Compound & Space group & Functional & Remark & Enthalpy of formation [eV/atom] \\
\hline
InNbS3 & P21/m, #11 & HSE06+D3(BJ) & doubtful: it includes the strain energy of another functional's geometry & -0.90 \\
Ba4Al & I4/m, #87 & r²SCAN & - & -0.08 \\